First-principles data

Within HSE06@PBE, t-zirconia is found to have a calculated energy gap of 6.10 eV. In the lab, it shows a band gap of 5.8 eV (tetragonal).